DFT results

Calculations on Sr6YAl(BO3)6 in R-3 with r²SCAN yield an isochoric molar heat capacity at 50 K of 90 J/(mol K), an isochoric molar heat capacity at 100 K of 243 J/(mol K), an isochoric molar heat capacity at 200 K of 429 J/(mol K), an isochoric molar heat capacity at 298 K of 534 J/(mol K), an isochoric molar heat capacity at 600 K of 688 J/(mol K) and an isochoric molar heat capacity at 1000 K of 752 J/(mol K).
With PBEsol+DMFT, we obtain for scandium vanadium boride (ScV2B6) in P6/mmm, no. 191 (P6/mmm atomic arrangement with 50% mixed pairs) an electronic specific heat coefficient of 8.100 mJ/(mol K²).
With PBEsol+DMFT, we obtain for TiTe in P4/nmm an electronic specific heat coefficient of 3.218 mJ/(mol K²).
With PBEsol+DMFT, we obtain for strontium nickel phosphide (SrNiP) in P-6m2, no. 187 (lattice parameters set to SrPtP values) an electronic specific heat coefficient of 9.030 mJ/(mol K²).
With r²SCAN, we obtain for YMg2Ir in Pnma an energy above the convex hull of 20 meV/atom, a cohesive energy per atom of 4.18 eV atom⁻¹, a D(EF) of 0.61 per eV per atom, a band value of the electronic specific heat coefficient of 5.72 mJ/(mol K²), a volumetric mass density of 6.42 g/cm³ and a DFT+SOC formation energy of -0.503 eV atom⁻¹.
Calculations on calcium zinc cobalt fluoride (CaZnCoF6) in P-31c, no. 163 with r²SCAN+U yield an entropy of lattice vibrations at 50 K of 15.3 J/(mol K), an entropy of lattice vibrations at 100 K of 58.5 J/(mol K), an entropy of lattice vibrations at 200 K of 150.3 J/(mol K), an entropy of lattice vibrations at 298 K of 222.3 J/(mol K), an entropy of lattice vibrations at 600 K of 368.1 J/(mol K) and an entropy of lattice vibrations at 1000 K of 479.7 J/(mol K).
Calculations on titanium silicide (Ti2Si) in P-62m, no. 189 with r²SCAN, harmonic yield an upper edge divided by lower edge of the lowest-frequency gap in the r2SCAN phonon spectrum (set to 1 without a gap) of 1.13, a DFT-r2SCAN zero point energy of 49.5 meV/atom and a r2SCAN vibrational entropy at 298 K of 66.0 J/(mol K).
With r²SCAN, we obtain for the Mn-Ni compound Mn3Ni5 in Cmmm, no. 65 an entropy of lattice vibrations at 50 K of 8.8 J/(mol K), an entropy of lattice vibrations at 100 K of 52.0 J/(mol K), an entropy of lattice vibrations at 200 K of 146.4 J/(mol K), an entropy of lattice vibrations at 298 K of 216.8 J/(mol K), an entropy of lattice vibrations at 600 K of 349.6 J/(mol K) and an entropy of lattice vibrations at 1000 K of 450.4 J/(mol K).
With r²SCAN, we obtain for the Li-Zr-Ni-Ga compound LiZrNiGa in F-43m, no. 216 an isochoric molar heat capacity at 50 K of 16.4 J/(mol K), an isochoric molar heat capacity at 100 K of 48.8 J/(mol K), an isochoric molar heat capacity at 200 K of 77.6 J/(mol K), an isochoric molar heat capacity at 298 K of 88.0 J/(mol K), an isochoric molar heat capacity at 600 K of 96.4 J/(mol K) and an isochoric molar heat capacity at 1000 K of 98.4 J/(mol K).
Calculations on the Sc-Rh-Ga compound Sc3Rh4Ga2 in P-3m1, no. 164 with r²SCAN yield an energy above the convex hull of 86 meV/atom, a cohesive energy per atom of 5.32 eV atom⁻¹, a D(EF) of 0.45 per eV per atom, a band value of the electronic specific heat coefficient of 9.54 mJ/(mol K²) and a volumetric mass density of 8.11 g/cm³.
Calculations on the Cr-Fe-Pt compound CrFe2Pt in I-4m2, no. 119 with r²SCAN yield an energy above the convex hull of 88 meV/atom, a cohesive energy per atom of 4.78 eV atom⁻¹, a D(EF) of 0.76 per eV per atom, a band value of the electronic specific heat coefficient of 7.16 mJ/(mol K²), a volumetric mass density of 11.25 g/cm³ and a DFT+SOC formation energy of -0.155 eV atom⁻¹.
Calculations on the Ca-Pt-Bi compound Ca3PtBi2 in Pnma, no. 62 with r²SCAN+rVV10 yield an energy above the convex hull of 25 meV/atom, a cohesive energy per atom of 3.97 eV atom⁻¹, a D(EF) of 0.03 per eV per atom, a band value of the electronic specific heat coefficient of 0.48 mJ/(mol K²), a volumetric mass density of 7.09 g/cm³ and a DFT+SOC formation energy of -0.953 eV atom⁻¹.
With r²SCAN, we obtain for La5AuSn3 in P63/mcm an energy above the convex hull of 38 meV/atom, a cohesive energy per atom of 4.54 eV atom⁻¹, a D(EF) of 0.62 per eV per atom, a band value of the electronic specific heat coefficient of 13.23 mJ/(mol K²), a volumetric mass density of 7.21 g/cm³ and a DFT+SOC formation energy of -0.886 eV atom⁻¹.
Calculations on FeBr2F2 in Cmmm, no. 65 with r²SCAN+U+rVV10 yield an energy above the convex hull of 140 meV/atom, a D(EF) of 0.12 per eV per atom, a band value of the electronic specific heat coefficient of 1.35 mJ/(mol K²) and a volumetric mass density of 4.22 g/cm³.
Calculations on barium molybdenum selenide (BaMoSe3) in P6_3/mmc, no. 194 (at 1 gigapascals) with PBEsol+DMFT yield an electronic specific heat coefficient of 55.10 mJ/(mol K²).
With r²SCAN, we obtain for the Hf-V-Pd compound HfVPd6 in P4/mmm, no. 123 an energy above the convex hull of 3 meV/atom, a cohesive energy per atom of 5.03 eV atom⁻¹, a D(EF) of 0.29 per eV per atom, a band value of the electronic specific heat coefficient of 5.44 mJ/(mol K²), a volumetric mass density of 11.83 g/cm³ and a DFT+SOC formation energy of -0.575 eV atom⁻¹.
With r²SCAN, we obtain for Pt3GeSi2 in P21/m an energy above the convex hull of 84 meV/atom, a cohesive energy per atom of 5.58 eV atom⁻¹, a D(EF) of 0.26 per eV per atom, a band value of the electronic specific heat coefficient of 3.72 mJ/(mol K²), a volumetric mass density of 12.78 g/cm³ and a DFT+SOC formation energy of -0.513 eV atom⁻¹.
Calculations on hafnium titanium nitride (HfTiN2) in R-3m, no. 166 with r²SCAN, harmonic, at constant volume yield a r2SCAN harmonic phonon heat capacity at 298 K of 76.8 J/(mol K).
With r²SCAN, we obtain for the La-Pd-In compound La4Pd2In5 in P2/m, no. 10 an energy above the convex hull of 91 meV/atom, a cohesive energy per atom of 3.97 eV atom⁻¹, a D(EF) of 0.65 per eV per atom, a band value of the electronic specific heat coefficient of 16.9 mJ/(mol K²) and a volumetric mass density of 7.36 g/cm³.
With PBEsol+DMFT, we obtain for FeReAu2Ga4 in Pmm2 (1 + 1 superlattice) an electronic specific heat coefficient of 24.176 mJ/(mol K²).
With r²SCAN, harmonic, we obtain for potassium vanadium oxide (KVO3) in Pbcm, no. 57 an upper edge divided by lower edge of the lowest-frequency gap in the r2SCAN phonon spectrum (set to 1 without a gap) of 1.26, a DFT-r2SCAN zero point energy of 65.8 meV/atom and a r2SCAN vibrational entropy at 298 K of 126.0 J/(mol K).
With r²SCAN, we obtain for yttrium scandium arsenide (YScAs) in P4/nmm, no. 129 an energy above the convex hull of 28 meV/atom, a cohesive energy per atom of 4.86 eV atom⁻¹, a D(EF) of 0.62 per eV per atom, a band value of the electronic specific heat coefficient of 4.38 mJ/(mol K²) and a volumetric mass density of 5.19 g/cm³.
Calculations on scandium chromium nitride (ScCrN2) in R-3m, no. 166 with r²SCAN yield an entropy of lattice vibrations at 50 K of 0.8 J/(mol K), an entropy of lattice vibrations at 100 K of 7.2 J/(mol K), an entropy of lattice vibrations at 200 K of 31.2 J/(mol K), an entropy of lattice vibrations at 298 K of 56.0 J/(mol K), an entropy of lattice vibrations at 600 K of 114.0 J/(mol K) and an entropy of lattice vibrations at 1000 K of 162.4 J/(mol K).
With r²SCAN, we obtain for indium titanium tantalum sulfide (In2TiTa2S6) in C2/m, no. 12 an energy above the convex hull of 111 meV/atom, a cohesive energy per atom of 4.98 eV atom⁻¹, a D(EF) of 0.34 per eV per atom, a band value of the electronic specific heat coefficient of 8.8 mJ/(mol K²), a volumetric mass density of 5.60 g/cm³ and a DFT+SOC formation energy of -1.056 eV atom⁻¹.
With r²SCAN, we obtain for strontium magnesium platinum germanide (SrMg2PtGe) in I4mm, no. 107 an energy above the convex hull of 50 meV/atom, a cohesive energy per atom of 3.66 eV atom⁻¹, a D(EF) of 0.38 per eV per atom, a band value of the electronic specific heat coefficient of 4.50 mJ/(mol K²), a volumetric mass density of 5.97 g/cm³ and a DFT+SOC formation energy of -0.687 eV atom⁻¹.
With PBEsol+DMFT, we obtain for chromium carbide (Cr2C) in I4/mcm, no. 140 an electronic specific heat coefficient of 7.689 mJ/(mol K²).
With PBEsol+DMFT, we obtain for tantalum nickel silicide (TaNi2Si2) in Fmmm, no. 69 an electronic specific heat coefficient of 4.975 mJ/(mol K²).
Calculations on the Ba-Ir-Au compound Ba14Ir3Au6 in P3m1, no. 156 with r²SCAN yield an energy above the convex hull of 48 meV/atom, a cohesive energy per atom of 3.54 eV atom⁻¹, a D(EF) of 0.59 per eV per atom, a band value of the electronic specific heat coefficient of 32.0 mJ/(mol K²), a volumetric mass density of 6.87 g/cm³ and a DFT+SOC formation energy of -0.456 eV atom⁻¹.
Calculations on the Sr-Mg-Ag compound Sr2MgAg2 in C2/c, no. 15 with r²SCAN yield an energy above the convex hull of 10 meV/atom, a cohesive energy per atom of 2.45 eV atom⁻¹, a D(EF) of 0.54 per eV per atom, a band value of the electronic specific heat coefficient of 6.40 mJ/(mol K²) and a volumetric mass density of 4.69 g/cm³.
Calculations on the Hf-Pt-Ni compound HfPtNi4 in F-43m, no. 216 with PBEsol+DMFT yield an electronic specific heat coefficient of 20.820 mJ/(mol K²).
Calculations on potassium calcium niobium oxide (KCaNb2O6) in Cmmm, no. 65 (sheared by +1.5% between the [010] and [001] axes) with PBEsol+DMFT yield an electronic specific heat coefficient of 6.26 mJ/(mol K²).
Calculations on the (110) surface of RhCo in P4mm (3.7 Å film) with PBEsol+DMFT yield an electronic specific heat coefficient of 60.60 mJ/(mol K²).